Simulation summary

Within r2SCAN+D3(BJ), W2STe3 in Pm is found to have a conventional cell volume of 296.4 Å³ and a number of atoms in the cell of 12.
Within HSE06, ScLiS2 in P3m1, #156 is found to have a cell volume V (4 atoms) of 77.86 Å³.
Within r2SCAN+D3(BJ), Al2HfN2 in R-3m is found to have a volume of the conventional unit cell (hexagonal axes, Z = 3) of 168.4 Å³.
ThCoH4 in P21/m was studied in r2SCAN+rVV10, where its cell volume V equals 110.8 Å³ and its number of formula units Z equals 2.
Within SevenNet-l3i5 (machine-learned potential), MnSnAl in P4_2/mmc, #131 is found to have a unit-cell volume of 110.2 Å³, a number of atoms in the cell of 6 and a volume per atom of 18.37 Å³.
Ga2Al2P3As in Cm, #8 was studied in r2SCAN, where its cell volume equals 335.9 Å³, its number of formula units Z equals 2 and its volume per atom equals 20.99 Å³.
Within PBEsol, RuO2 (ruthenia) in Pa-3, #205 is found to have a volume of the unit cell of 111.9 Å³ and a number of atoms in the cell of 12.
2H-copper aluminum dioxide in P6_3/mmc, #194 was studied in SevenNet-0 (machine-learned potential), where its volume of the conventional unit cell equals 81.82 Å³ and its number of atoms in the cell equals 8.